Computed values

compound	space group	system	method	remark	result	expt.
Zr2AlN	R-3m	-	GGA-PBEsol	-	calculated band gap 0.0 eV	-
Sb$_2$SSe$_2$	C2/m, #12	at 0.5 GPa	rev-vdW-DF2	-	volume 26 Å³/atom	-
Sn$_2$AgNi$_2$Pd	Cmmm, #65	+1.6% biaxial strain in the (100) plane	r²SCAN	-	longest distance from Pd to its first shell of neighbours 2.716 Å; strain normal to the (100) plane -1.766 %	-
ordered Al$_{0.75}$In$_{0.25}$O	Amm2, #38	-	HSE	-	energy of formation -2.2 eV/atom	-
V$_3$Hf$_3$N	Fd-3m, #227	-	r²SCAN	-	states at the Fermi level 0.81 per eV per atom	-
monoclinic ordered RbK₀.₅Na₀.₅PtC₂	#8	-	mBEEF	doubtful: the cell isn't fully relaxed	hole mass (harmonic mean over directions) 0.477 m_e	-
Ir$_4$NbCa$_2$Ge$_3$	P-4m2, #115	-	r²SCAN	-	reflectance (450 nm) 46 %; reflectance (550 nm) 47 %; reflectance (633 nm) 51 %; reflectance (650 nm) 53 %	-
Al$_2$Zr$_8$C$_3$N$_3$	P-3m1, #164	-	r²SCAN	-	electrons per atom (filled shells, Zr 4d) 2.7; band centre from the Fermi level (filled shells, Zr 4d) -3.11 eV; electrons per atom (filled shells, Al 3p) 2.2; band centre from the Fermi level (filled shells, Al 3p) -2.16 eV; electrons per atom (filled shells, C 2p) 3.3; band centre from the Fermi level (filled shells, C 2p) -2.92 eV	-
ZnMg$_2$Sr	Cmcm, #63	-	r²SCAN	metallic, and in good metals electrons carry most of the heat	bulk over shear modulus 1.97; longitudinal sound speed 4.07 km/s; transverse sound speed 2.24 km/s; mean sound speed 2.50 km/s; Debye temperature 249 K; minimum lattice thermal conductivity 0.53 W/(m K)	-
Ba5Rh2O9	P321	-	r²SCAN	-	rms displacement along one axis at 298 K (Ba) 0.095 Å; rms displacement along one axis at 298 K (Rh) 0.068 Å; rms displacement along one axis at 298 K (O) 0.097 Å	-
MgSr$_2$Sb$_2$	Cmc2$_1$, #36	-1.6% uniaxial strain along [001]	r²SCAN	-	volume 34 Å³/atom	-
C$_7$H$_3$AsF$_8$N$_4$S$_3$	P-1, #2	-	r2SCAN+rVV10	-	field gradient Vzz (As) 1.13 ×10²¹ V/m²; field gradient's asymmetry (As) 0.79; quadrupole coupling size (As) 8.47 MHz; highest NQR line (As) 4.66 MHz	-
KRbCO$_3$	C2/c, #15	-	r²SCAN	-	distance to the next valence band 0.00 eV	-
L11 PtAg	R-3m	(02-21) surface	r²SCAN	-	work function 4.8 eV	-
Si(100) with a TiSi$_2$ overlayer, with Hf segregation	-	-	r2SCAN with HSE06 band edges	this method failed its lab check	electron barrier 0.44 eV; hole barrier 0.68 eV	-
Sc$_2$GeTe$_4$	C2/m, #12	N$_\text{Te}$ center, site 4i at 0.12 0 0.46, in the growth that favours it most	r2SCAN+rVV10 with HSE06 band edges	-	formation energy with Fermi level at valence band top (charge 0) 1.33 eV; formation energy with Fermi level at valence band top (charge -1) 1.34 eV	-
NpPtCaO$_6$	P-31c, #163	-	r²SCAN	-	sizes of spin moments (with spin-orbit coupling, Np) 0.97 μB; net spin moment (with spin-orbit coupling) 0.94 μB per formula unit	-
NaMoCl6	R-3	+2% uniaxial strain along [0001]	GGA-PBEsol	-	lowest optical phonon at the zone centre (negative if imaginary) 54.74 cm⁻¹	-
AlPtLu	Pnma, #62	-	r2SCAN+SOC	-	density of states within about 0.4 eV of the Fermi level 0.422 states/eV per atom	-
AsTeS$_3$	P2$_1$/c, #14	-	HSE	-	calculated band gap 0.4 eV	-
K2ZnCl4	Pna21	-	r2SCAN+rVV10 and r2SCAN	-	mean electronic permittivity 2.53	-
GaCdPd$_{10}$As$_2$	Pmmm, #47	-	r2SCAN+rVV10	-	calculated band gap 0.0 eV	-
ScCuSrS$_3$	Cmcm, #63	at 600 K	r²SCAN	-	lattice thermal conductivity within one 100 nm grain (a) 1.8 W/(m K); lattice thermal conductivity within one 100 nm grain (b) 0.81 W/(m K); lattice thermal conductivity within one 100 nm grain (c) 1.1 W/(m K)	-
GaCu$_2$Li$_4$Ge	P-4m2, #115	-	r²SCAN	-	volume 13 Å³/atom	-
GaLa$_3$Si	P2$_1$/m, #11	(010) face, 9.7 Å film	GGA-PBEsol	-	mean distance to the nearest neighbour 2.827 Å; distance between the film's outermost nuclei 7.450 Å; shortest distance between two atoms 2.477 Å	-
Bi2Se2S	R3m	N on S's site, in the growth that favours it most	r2SCAN+rVV10 with HSE06 band edges	-	formation energy with Fermi level at valence band top (charge +3) 2.17 eV; formation energy with Fermi level at valence band top (charge +2) 2.83 eV; formation energy with Fermi level at valence band top (charge +1) 3.40 eV; formation energy with Fermi level at valence band top (charge -1) 3.48 eV	-
In$_6$BrCl$_5$	C2/m, #12	-	r2SCAN+rVV10	-	energy above hull 71 meV/atom; cohesive energy 2.89 eV/atom; density 4.43 g/cm³	-
U2(C2O4)F6·2H2O	C2/c	at 300 K	r2SCAN+U	-	lattice thermal conductivity 2.3 W/(m K); isotopically pure lattice thermal conductivity 2.3 W/(m K); lattice thermal conductivity in 100 nm grains 1.8 W/(m K); lattice thermal diffusivity 0.93 mm²/s; isochoric heat capacity 2.43 MJ/(m³ K)	-
dhcp cobalt	P6$_3$/mmc, #194	-	rev-vdW-DF2+SOC	-	net moment 1.6 μB/atom	Co (phase not stated): saturation moment per atom 1.71 μB (ground state)
tellurium tetraiodide	I4$_1$/amd, #141	-2.4% biaxial strain in the (001) plane	DFT-LDA	-	mean electron mass 1.26 m_e	-
Ba$_5$Sb$_3$	P6$_3$/mcm, #193	121Sb Mössbauer spectrum	r2SCAN+rVV10	-	isomer shift against InSb (Sb) 1.06 mm/s; quadrupole coupling (Sb) -3.07 mm/s; field gradient Vzz (Sb) 7.00 ×10²¹ V/m²; field gradient's asymmetry (Sb) 0.39	-
high-temperature barium metasilicate	-	P$_\text{Si}$ center	r2SCAN with HSE06 band edges	-	transition level above valence band (+1/-1) 4.94 eV; transition level below conduction band (+1/-1) 1.43 eV	-